Computed values

orthorhombic indium tantalate (Cmcm, No. 63) was studied in r2SCAN meta-GGA, where its cell volume V (Z = 4) equals 354.8 Å³ and its volume per atom equals 14.79 Å³. Hf3ZrTi2Ag6 (Cmm2) was studied in HSE06 hybrid DFT, where its unit-cell volume (24 atoms) equals 451.1 Å³. orthorhombic TaAsTe (Immm, No. 71) was studied in r2SCAN meta-GGA, where its cell volume V (12 atoms) equals 254.4 Å³ and its volume per atom equals 21.20 Å³. Within r2SCANh, quadruple perovskite SrCu₃Sn₄O₁₂ is found to have a conventional cell volume (40 atoms) of 451.2 Å³ and a volume per atom of 11.28 Å³.